| compound | space group | method | reflectance (450 nm) [%] | reflectance (550 nm) [%] | reflectance (633 nm) [%] | reflectance (650 nm) [%] |
|---|---|---|---|---|---|---|
| Mg<sub>3</sub>Ir | P6<sub>3</sub>/mmc, hexagonal | DFT-r2SCAN | 57 | 59 | 54 | 54 |
| Sc<sub>2</sub>VInN | P4/mmm, tetragonal | DFT-r2SCAN | 43 | 53 | 50 | 49 |
| Ra2CaRuO6 | Fm-3m | DFT-r2SCAN | 25 | 26 | 24 | 23 |
| CuRuO3 | Im-3 | r2SCAN+U | 31 | 27 | 27 | 27 |
| Ca3Pd6In2 | Im-3m | DFT-r2SCAN | 43 | 55 | 58 | 57 |
| Y<sub>2</sub>Sc<sub>2</sub>CSb<sub>2</sub> | I4/mmm, tetragonal | DFT-r2SCAN | 39 | 32 | 32 | 33 |
| LaZn<sub>12</sub> | I4/mmm, tetragonal | DFT-r2SCAN | 74 | 73 | 70 | 69 |
| TaMnIrPt | Pmmm, orthorhombic | DFT-r2SCAN | 60 | 56 | 53 | 53 |
| Ag2AuZn | P4/mmm | DFT-r2SCAN | 69 | 73 | 84 | 85 |
| TbCu4Ag | F-43m | DFT-r2SCAN | 52 | 61 | 58 | 57 |
| Co<sub>2</sub>Zr<sub>3</sub>B<sub>2</sub>N<sub>3</sub> | I4/mmm, tetragonal | DFT-r2SCAN | 43 | 40 | 40 | 41 |
| SrCa2Pt2 | P4/mbm | DFT-r2SCAN | 47 | 50 | 50 | 49 |
| MoZn<sub>5</sub> | Cmmm, orthorhombic | DFT-r2SCAN | 45 | 48 | 50 | 50 |
| Zr6MoBi2 | P-62m | DFT-r2SCAN | 48 | 51 | 54 | 55 |
| Y2SbSe | Pmmn | r2SCAN+rVV10 | 33 | 28 | 23 | 22 |
| double perovskite Ba<sub>2</sub>MnReO<sub>6</sub> | - | r2SCAN+U | 19 | 15 | 13 | 13 |